formula & method & remark & calculated energy gap excluding band tails [eV] \\
\hline
amorphous As21Si10Se42.8Te26.2 & HSE06 & a learned potential made the glass & 1.926 \\